Simulation summary

r2SCAN gives Pd<sub>3</sub>Au<sub>2</sub>Sn<sub>8</sub> (Cmmm) a Sn 5p electron count per atom (filled states) of 2.5 and an E<sub>F</sub>-referenced center of mass of the occupied Sn 5p partial DOS of -3.68 eV. r2SCAN predicts that Sc<sub>3</sub>PTe<sub>2</sub> (C2/c) has a ΔE<sub>f</sub> of -1.45 eV atom⁻¹. r2SCAN shifted to the HSE06 gap gives Na<sub>4</sub>MgF<sub>6</sub> (R-3c) a photon energy hν at the 1 per micron onset of direct absorption of 8.62 eV, a theoretical absorption threshold measured from the band-gap energy of 0.12 eV, a photon energy hν at the 10 per micron onset of direct absorption of 9.05 eV, an optical absorption coefficient for vertical transitions at a wavelength of 589 nm of 0.00 per μm and a photovoltaic efficiency limit of a 0.5 μm film from direct optical transitions of 0.0 %. r2SCAN gives YSc<sub>2</sub>ZrS<sub>4</sub> (P2/m) a C<sub>46</sub> of 41.4 GPa. r2SCAN+U gives Sr<sub>3</sub>CoRhO<sub>6</sub> (C2/c) a volume of 13.4 Å³ per atom. SevenNet-l3i5 (machine-learned potential) predicts that AcLaTl<sub>2</sub>Te<sub>2</sub>Se<sub>2</sub> (P2/m) has a shear sound speed (polycrystalline) of 1.373 km/s and a Debye temperature (elastic) of 136.1 K. r2SCAN gives a copper dopant on a magnesium site in a-O<sub>0.6</sub>Si<sub>0.2</sub>Ca<sub>0.1</sub>Mg<sub>0.1</sub> (mean over sites, Fermi level at the valence band's top, against fcc Cu and hcp Mg) (remark: the same calculation in HSE06 failed its lab check; a learned potential made the glass) a defect formation enthalpy in charge state +1 of 4.86 eV, a defect formation enthalpy in charge state 0 of 4.73 eV and a defect formation enthalpy in charge state -1 of 6.94 eV. r2SCAN+rVV10 predicts that tetragonal BaTiO<sub>3</sub> (100) on tetragonal BaCu<sub>2</sub>O<sub>2</sub> (001) has a shortest interatomic distance across the interface of 1.89 angstrom.